{"compound": "intermetallic TiMoCo6", "space_group": "Fm-3m, cubic", "method": "vdW-DF2", "unit cell volume (32 atoms) [Å³]": 389.5, "volume per atom [Å³]": 12.17}